sodium azide in R-3m, +1% uniaxial strain parallel to [11-20] by PBEsol+D3(BJ) (remark: doubtful) → conduction-band effective mass 1.51 m_0
GaLiSeS in Cc by r²SCAN → conduction-band effective mass 0.35 m_0
rock-salt NaCl in Fm-3m by TASK → conduction-band effective mass 0.45 m_0
ZrS2 in Pca21 by GFN1-xTB (tight binding) (remark: doubtful) → conduction-band effective mass 2.74 m_0
rock-salt barium selenide by GGA-PBE → conduction-band effective mass 0.42 m_0
wurtzite aluminum nitride by GLLB-SC → conduction-band effective mass 0.32 m_0
Ca2ZrSnO6 in P4/mmm by GGA-PBE → conduction-band effective mass 0.30 m_0
AlYN2 in P3m1, (0001)-plane biaxial strain: -2% by GGA-PBEsol → conduction-band effective mass 0.26 m_0
gallium antimonide-I, P = 4 GPa by GGA-PBEsol (remark: doubtful) → conduction-band effective mass 0.03 m_0 [experimental value: GaSb (F-43m) at ambient pressure: electron mass 0.041 m_e (300 K)]
AlGaSbAs in Cm, superlattice with a 4 + 4 repeat by GGA-PBEsol (remark: doubtful) → conduction-band effective mass 0.14 m_0
Sc2InN3 in I4/mmm, -0.75% biaxial strain in the (001) plane by r2SCAN+rVV10 → conduction-band effective mass 0.32 m_0
InScO3 in R32, (0001)-plane biaxial strain: +2% by GGA-PBEsol → conduction-band effective mass 0.34 m_0
antifluorite potassium telluride by PBE+D3(BJ) → conduction-band effective mass 0.27 m_0
InSc3N4 in P2_1/m, -0.75% uniaxial strain parallel to [100] by SCAN → conduction-band effective mass 0.47 m_0
ZnMgSSe in P3m1, P = 1.5 GPa by LDA (VWN) → conduction-band effective mass 0.17 m_0
Sn4AuCs3 in Pmmn by r2SCAN+rVV10 → conduction-band effective mass 0.62 m_0